formula & symmetry & theory & unit cell volume (6 atoms) [Å³] \\
\hline
Ir2Pd & I4/mmm & SCAN & 84.05 \\